Calculated properties

1. GaSnO(BO3) (space group Pnma): r2SCAN n-type DOS effective mass 5.6 mₑ, effective density of states for electrons at room temperature 3.3e+20 cm^-3, energy separation to the next conduction band 0.00 eV, mh 1.8 mₑ, DOS effective mass m*_DOS (holes) 2.1 mₑ, effective density of states at the valence band edge at room temperature 7.6e+19 cm^-3
2. C₁₄H₂₀CoN₁₈S₂ (space group P-1, No. 2): r²SCAN+rVV10 n-type DOS effective mass 8.7 mₑ, effective density of states for electrons at room temperature 6.5e+20 cm^-3, gap to the next-higher conduction band in the same spin channel 1.50 eV, energy offset to the CBM of the other spin channel 1.53 eV, mh 15 mₑ, DOS effective mass m*_DOS (holes) 10 mₑ
3. Cs₃PdH₇ (space group P4/mbm, No. 127): r2SCAN n-type DOS effective mass 0.84 mₑ, effective density of states for electrons at room temperature 1.9e+19 cm^-3, energy separation to the next conduction band 0.33 eV, mh 0.82 mₑ, DOS effective mass m*_DOS (holes) 0.79 mₑ, effective density of states at the valence band edge at room temperature 1.8e+19 cm^-3
4. ordered Ga₀.₅Al₀.₅P (space group I-42d, No. 122): r2SCAN n-type DOS effective mass 0.90 mₑ, effective density of states for electrons at room temperature 2.1e+19 cm^-3, energy separation to the next conduction band 0.00 eV, mh 0.51 mₑ, DOS effective mass m*_DOS (holes) 1.7 mₑ, effective density of states at the valence band edge at room temperature 5.4e+19 cm^-3
5. C16H12N3O4Re (space group P-1): r²SCAN+rVV10 n-type DOS effective mass 6.8 mₑ, effective density of states for electrons at room temperature 4.4e+20 cm^-3, energy separation to the next conduction band 0.11 eV, mh 15 mₑ, DOS effective mass m*_DOS (holes) 8.9 mₑ, effective density of states at the valence band edge at room temperature 6.7e+20 cm^-3
6. Na₃YPu₂Te₆ (space group C2/m, No. 12): r²SCAN+rVV10 n-type DOS effective mass 12 mₑ, effective density of states for electrons at room temperature 1.1e+21 cm^-3, gap to the next-higher conduction band in the same spin channel 0.00 eV, mh 0.70 mₑ, DOS effective mass m*_DOS (holes) 0.87 mₑ, effective density of states at the valence band edge at room temperature 2e+19 cm^-3
7. K₃Li₂IO₆ (space group C2/m, No. 12): r2SCAN n-type DOS effective mass 0.57 mₑ, effective density of states for electrons at room temperature 1.1e+19 cm^-3, energy separation to the next conduction band 3.11 eV, mh 6.8 mₑ, DOS effective mass m*_DOS (holes) 9.4 mₑ, effective density of states at the valence band edge at room temperature 7.2e+20 cm^-3
8. BaSO₄ (space group Cmcm, No. 63): r2SCAN n-type DOS effective mass 0.51 mₑ, effective density of states for electrons at room temperature 9.2e+18 cm^-3, energy separation to the next conduction band 1.36 eV, mh 7.3 mₑ, DOS effective mass m*_DOS (holes) 13 mₑ, effective density of states at the valence band edge at room temperature 1.1e+21 cm^-3